DFT results

Calculations on PrNdSb4 [C2/m, no. 12] with r2SCAN, from the optical spectrum yield a plasma frequency ωp of the free electrons of 3.89 eV.